Computed values

Within r2SCAN+rVV10, monoclinic RbTlBeCl4 (rubidium thallium beryllium chloride) (P2_1/m) is found to have an average QTAIM atomic volume of Rb of 25.9 Å3, an average QTAIM atomic volume of Tl of 32.6 Å3, an average QTAIM atomic volume of Be of 1.8 Å3 and an average QTAIM atomic volume of Cl of 31.7 Å3.

tetragonal Sr2ZnGa3Al4 intermetallic (P-4m2) was studied in r2SCAN, where its average QTAIM atomic volume of Sr equals 19.2 Å3, its average QTAIM atomic volume of Zn equals 22.6 Å3, its average QTAIM atomic volume of Ga equals 29.8 Å3 and its average QTAIM atomic volume of Al equals 14.8 Å3.

Within r2SCAN, monoclinic Mg2IrZn2 intermetallic (C2/c) is found to have an average QTAIM atomic volume of Mg of 5.9 Å3, an average QTAIM atomic volume of Ir of 30.7 Å3 and an average QTAIM atomic volume of Zn of 17.6 Å3.

Within r2SCAN+rVV10, tetragonal CsYbTe4 (cesium ytterbium telluride) (P4/nbm) is found to have an average QTAIM atomic volume of Cs of 40.7 Å3, an average QTAIM atomic volume of Yb of 16.9 Å3 and an average QTAIM atomic volume of Te of 39.8 Å3.

alpha-UO4H2 was studied in r2SCAN+rVV10, where its average QTAIM atomic volume of U equals 14.3 Å3, its average QTAIM atomic volume of O equals 13.9 Å3 and its average QTAIM atomic volume of H equals 1.8 Å3.

Y3CoGe7 (Amm2) was studied in r2SCAN, where its average QTAIM atomic volume of Y equals 15.4 Å3, its average QTAIM atomic volume of Co equals 13.9 Å3 and its average QTAIM atomic volume of Ge equals 21.8 Å3.

monoclinic C11H12F2O4 (C2) was studied in r2SCAN+rVV10, where its average QTAIM atomic volume of C equals 8.3 Å3, its average QTAIM atomic volume of H equals 5.2 Å3, its average QTAIM atomic volume of O equals 14.8 Å3 and its average QTAIM atomic volume of F equals 15.8 Å3.

orthorhombic LaMgNiAl intermetallic (Cmc2_1) was studied in r2SCAN, where its average QTAIM atomic volume of La equals 24.4 Å3, its average QTAIM atomic volume of Mg equals 7.5 Å3, its average QTAIM atomic volume of Ni equals 26.2 Å3 and its average QTAIM atomic volume of Al equals 23.4 Å3.

orthorhombic Ti4Sn2N (titanium tin nitride) (Pbam) was studied in r2SCAN, where its average QTAIM atomic volume of Ti equals 12.2 Å3, its average QTAIM atomic volume of Sn equals 27.7 Å3 and its average QTAIM atomic volume of N equals 12.5 Å3.

Within r2SCAN, cubic TiRhPtZn intermetallic (F-43m) is found to have an average QTAIM atomic volume of Ti of 8.9 Å3, an average QTAIM atomic volume of Rh of 17.4 Å3, an average QTAIM atomic volume of Pt of 20.2 Å3 and an average QTAIM atomic volume of Zn of 10.9 Å3.

triclinic C17H14N2O (P-1) was studied in r2SCAN+rVV10, where its average QTAIM atomic volume of C equals 10.6 Å3, its average QTAIM atomic volume of H equals 6.0 Å3, its average QTAIM atomic volume of O equals 15.9 Å3 and its average QTAIM atomic volume of N equals 17.3 Å3.

hexagonal Ca3Y intermetallic (P-6m2) was studied in r2SCAN, where its average QTAIM atomic volume of Ca equals 30.4 Å3 and its average QTAIM atomic volume of Y equals 62.1 Å3.